## C₁₆H₁₆BFeP [P1̄]
r²SCAN+rVV10 shifted to the HSE06 gap results
energy at which direct absorption first reaches 1 per micrometre: 4.38 eV
calculated offset of the absorption onset above the band gap: 0.03 eV
energy at which direct absorption first reaches 10 per micrometre: 5.92 eV
coefficient of direct absorption for 589 nm light: 0.00 per μm
ideal PCE at 0.5 μm absorber thickness (direct transitions only): 0.0 %

## Tl₂CaP₂O₆ [R3̄m]
r²SCAN shifted to the HSE06 gap results
energy at which direct absorption first reaches 1 per micrometre: 5.12 eV
calculated offset of the absorption onset above the band gap: 0.44 eV
energy at which direct absorption first reaches 10 per micrometre: 5.21 eV
coefficient of direct absorption for 589 nm light: 0.00 per μm
ideal PCE at 0.5 μm absorber thickness (direct transitions only): 0.0 %

## C18H14N2 [Pc]
r²SCAN+rVV10 shifted to the HSE06 gap results
energy at which direct absorption first reaches 1 per micrometre: 3.92 eV
calculated offset of the absorption onset above the band gap: 0.11 eV
energy at which direct absorption first reaches 10 per micrometre: 3.93 eV
coefficient of direct absorption for 589 nm light: 0.00 per μm
ideal PCE at 0.5 μm absorber thickness (direct transitions only): 0.1 %

## CH₅NTeZn [Pbca]
r²SCAN+rVV10 shifted to the HSE06 gap results
energy at which direct absorption first reaches 1 per micrometre: 3.89 eV
calculated offset of the absorption onset above the band gap: 0.01 eV
energy at which direct absorption first reaches 10 per micrometre: 4.25 eV
coefficient of direct absorption for 589 nm light: 0.00 per μm
ideal PCE at 0.5 μm absorber thickness (direct transitions only): 0.1 %